Hf2SnS2Se4 [P3m1], uniaxial strain ε = +1% along [11-20]; rVV10; lowest optical phonon at the zone centre (negative if imaginary): 17.43 cm⁻¹
Y6P2TeSe3 [C2/m]; DFT-r2SCAN; absorption of a small sphere in water (400 to 700 nm): 19 μm²/μm³; absorption of a small sphere in water (700 to 1350 nm): 18 μm²/μm³
NbAl6 [C2/m], uniaxial strain ε = -1.6% along [001]; DFT-r2SCAN; longest distance from Nb to its first shell of neighbours: 2.855 Å; mean transverse strain: 0.406 %
Cs2NpI4Cl2 [C2/m]; r2SCAN+U; formation energy: -1.75 eV per atom
Rb4ZnCdPbSn [Cm]; DFT-PBEsol; density: 4.439 g/cm³; mean distance to the nearest neighbour: 3.241 Å; lattice constant a: 8.468 Å; lattice constant b: 11.31 Å; lattice constant c: 6.607 Å; β of the conventional cell: 90.94 °
SrGeO3 [P21/c], (012) surface, ending in O over 3 O, from the bulk band edges; DFT-r2SCAN; surface ionization energy: 6.81 eV
AlAs0.875P0.125/ZnS0.375Te0.625 on ZnSe0.9375Te0.0625(110); HSE06 with spin–orbit coupling; hole barrier from the first layer into the second: -0.268 eV; theoretical first layer's gap: 1.97 eV; theoretical second layer's gap: 1.92 eV
Rb3U2NpO9 [P-3m1]; DFT-r2SCAN; magnetic moment: 0.00 μB per atom
Ta6S(001) [C2/c]/CoSb3(110) [Im-3] interface; r2SCAN+rVV10 with HSE06 band edges (remark: this method failed a lab check: a barrier's change between two metals on one substrate); electron barrier: 0.55 eV; hole barrier: 0.25 eV
YZr3N4 [Pm-3m]; the RPA on the bulk modulus (on r2SCAN's orbitals); bulk modulus by the RPA: 238 GPa
ordered ZnTe0.5Se0.5 [I-42d], Te-on-Zn antisite defect; DFT-HSE06; transition level above valence band (-1/-2): 1.83 eV; transition level below conduction band (-1/-2): 0.46 eV
As2TeSe2 [C2/m]; r2SCAN+rVV10; electron density of states mass: 0.57 m_e; effective density of conduction states at 300 K: 1.1e+19 per cm³; distance to the next conduction band: 0.33 eV; hole mass: 0.52 m_e; hole density of states mass: 0.92 m_e; effective density of valence states at 300 K: 2.2e+19 per cm³
Cu6Hg3As4S12 [R3], La on the Hg site, Δμ at the growth limit of lowest defect ΔHf; r2SCAN with HSE06 band edges; formation energy with Fermi level in mid gap: 1.74 eV
ScRh4PdGa2 [P4/mmm]; DFT-r2SCAN; magnetisation: 0.12 T; spin polarisation at Fermi level: -67 %
MnFeAl4 [P4/mmm]; DFT-r2SCAN; mean Bader charge (Mn): -1.05 e; mean Bader charge (Fe): -2.42 e; mean Bader charge (Al): 0.87 e
Sr3Ti2O7(001) [I4/mmm] deposited on InN(10-10) [P6_3mc]; r2SCAN+rVV10; work of separation: 1.06 J/m²; shortest distance across: 2.20 Å; interface dipole: -2.22 eV
PtZnBi [F-43m]; DFT-r2SCAN; bulk modulus: 105 GPa
LaHPo [P-6m2], vanadium on the La site, Δμ at the growth limit of lowest defect ΔHf; r2SCAN with HSE06 band edges; formation energy with Fermi level at valence band top (charge +3): 2.42 eV; formation energy with Fermi level at valence band top (charge +2): 2.00 eV; formation energy with Fermi level at valence band top (charge +1): 1.76 eV; formation energy with Fermi level at valence band top (charge 0): 3.41 eV; formation energy with Fermi level at valence band top (charge -1): 4.70 eV; formation energy with Fermi level at valence band top (charge -2): 7.09 eV
BaPtSi3 [I4mm]; r2SCAN+rVV10; density of states within about 0.4 eV of the Fermi level: 0.310 states/eV per atom
Sr3Mg2Zn4 [C2/m]; DFT-r2SCAN; field gradient Vzz (Mg): -0.92 ×10²¹ V/m²; field gradient's asymmetry (Mg): 0.34; quadrupole coupling size (Mg): 4.40 MHz; highest NQR line (Mg): 1.29 MHz
MgGeF6 [Fm-3m], holes; r2SCAN with spin–orbit coupling; highest power factor over relaxation time (300 K): 36 ×10¹⁰ W/(m K² s); highest power factor over relaxation time (600 K): 50 ×10¹⁰ W/(m K² s); highest power factor over relaxation time (900 K): 53 ×10¹⁰ W/(m K² s)
HfIn3 [I4/mmm]; DFT-r2SCAN; volume: 22.0 Å³ per atom
Na3Tm3ZrS8 [R-3m]; DFT-r2SCAN; quadrupole coupling size (Zr): 3.97 MHz; highest NQR line (Zr): 1.19 MHz
Ca2Pt6SiB [R-3m]; DFT-r2SCAN; interband ε2 (0.5 eV): 42; interband ε2 (0.75 eV): 31; interband ε2 (1 eV): 27; interband ε2 (1.25 eV): 31; interband ε2 (1.5 eV): 29; interband ε2 (2 eV): 20